Simulation summary

r²SCAN predicts that Al2InRe (I4/mmm, No. 139) has a unit-cell volume (Z = 2) of 128.8 Å³ and a volume per atom of 16.09 Å³.
GGA-PBEsol gives In5Lu3 (Cmmm, No. 65) a cell volume V (16 atoms) of 376.7 Å³.
r²SCAN gives Ba3CuPd (P2_1/m, No. 11) a unit cell volume (Z = 2) of 364.4 Å³ and a volume per atom of 36.44 Å³.
GGA-PBE gives Y3Co7B2 (P63/mmc) a unit cell volume (24 atoms) of 313.9 Å³ and a volume per atom of 13.08 Å³.
MACE-MPA-0 (machine-learned potential) predicts that In3BN3P (P3m1) has a conventional cell volume of 123.7 Å³ and a number of atoms in the cell of 8.
r²SCAN gives alpha-HNaO a volume of the unit cell of 123.1 Å³, a number of atoms in the cell of 12 and a volume per atom of 10.26 Å³.
PET-OMAD-S (machine-learned potential) gives Hf2MoIn (P4/mmm) a unit cell volume of 78.21 Å³, a number of atoms in the cell of 4 and a volume per atom of 19.55 Å³.
r²SCAN+rVV10 predicts that As4La3Zr (Cmmm, No. 65) has a volume of the unit cell of 425.8 Å³ and a number of atoms in the cell of 16.
r²SCAN+D3(BJ) gives Bi3As5 (R3m) a unit-cell volume (hexagonal axes, Z = 3) of 641.2 Å³.
r²SCAN gives CrMn5AlGe (R3m) a volume of the conventional unit cell (hexagonal axes) of 348.7 Å³ and a number of atoms in the cell of 24.
r²SCAN gives Ge2Sr3 (P4/mbm, No. 127) a unit cell volume (10 atoms) of 323.0 Å³ and a volume per atom of 32.30 Å³.
MACE-MPA-0+D3(BJ) (machine-learned potential) predicts that InAlS3 (C2/m) has a volume of the unit cell of 452.6 Å³ and a number of atoms in the cell of 20.
GGA-PBEsol gives CdHg3SSe2Te (Cm, No. 8) a conventional cell volume of 465.8 Å³ and a number of atoms in the cell of 16.
r²SCAN+rVV10 predicts that BiGeS4 (P-3, No. 147) has a unit cell volume (72 atoms) of 1686 Å³.
GGA-PBE gives fcc Ru a volume of the unit cell (4 atoms) of 55.34 Å³.
r²SCAN predicts that CCaN2Ta2 (P6_3/mmc, No. 194) has a unit cell volume of 140.8 Å³ and a number of formula units Z of 2.